Computed values

ZrBiO4 in Cmmm | DFT (r2SCAN) | energy of formation -2.3 eV per atom